half-Heusler LiCdAs (space group F$\bar{4}$3m); r²SCAN; mean electronic permittivity: 11.60
Sc$_{2}$Ni$_{6}$P$_{5}$ (space group I4/mmm); r²SCAN; states at the Fermi level: 0.44 per eV per atom